Computed values

formula	symmetry	method	result
W-Ru-Pt compound W3Ru3Pt2	Pmmm	DFT (r2SCAN)	convex hull distance ΔE_hull 71 meV per atom; E_coh 6.91 eV/atom; Fermi-level density of states 0.60 per eV per atom; bare Sommerfeld coefficient 11.36 mJ/(mol K²); mass density 17.62 g/cm^3; formation energy with SOC -0.138 eV/atom
Ba2GeSe4	P21/m	r2SCAN+rVV10	constant-volume heat capacity at 50 K 86.1 J/(mol K); constant-volume heat capacity at 100 K 133.0 J/(mol K); constant-volume heat capacity at 200 K 160.3 J/(mol K); constant-volume heat capacity at 298 K 168.0 J/(mol K); constant-volume heat capacity at 600 K 172.9 J/(mol K); constant-volume heat capacity at 1000 K 174.3 J/(mol K)